Calculated properties

[HSE06] Cs2CuNbSe4 in #70: theoretical energy gap = 2.61 eV